First-principles data

Within r2SCAN, CrFe5Al4 (space group P4/mmm) is found to have a minimum Cr–Fe interatomic distance of 2.45 angstrom and a minimum Fe–Al interatomic distance of 2.48 angstrom. Within r2SCAN, Ti5MnRu4 (space group P4/mmm) is found to have an avg. spin mag. moment per Mn integration sphere of 1.45 μB. Mn13Fe2 (space group P-1) was studied in r2SCAN, where its total magnetic moment per atom equals 0.00 μB/atom. Cs3TaSe2Po2 (space group Fmm2) was studied in PET-MAD-S 1.6 (machine-learned potential) (remark: without LO-TO splitting), where its ω_max(Γ) equals 284 cm^-1.